First-principles data

Formula; Symmetry; Functional; Remark; Highest Γ-point phonon frequency [cm^-1]
rhombohedral ZnHg2MgTe4; R3m; PET-MAD-S 1.6 (machine-learned potential); without LO-TO splitting; 209